Calculated properties

Q: What does r²SCAN with HSE06 band edges give for an oxygen-on-chlorine antisite defect (OCl) in Cl1 Nb1 O8 Pb2 Se2 (P2₁, monoclinic) (remark: further charges may be stable)?
A: The zero phonon line (electron capture at charge 0) is 2.17 eV, the relaxation energy (electron capture at charge 0) is 1.19 eV, the mean phonon energy (electron capture at charge 0) is 25 meV, the lower bound on the Huang Rhys factor (electron capture at charge 0) is 47.9, the classical barrier to nonradiative capture (electron capture at charge 0) is 0.20 eV and the emission peak if radiative (electron capture at charge 0) is 0.97 eV.

Task: estimate the r2SCAN result for Zr4Ni3Pd (Pmm2).
Answer: shear modulus 37.9 GPa, Young's modulus 105 GPa, Poisson ratio 0.38, density 7.81 g/cm³, hydrostatic bulk modulus 146 GPa and universal anisotropy index 4.2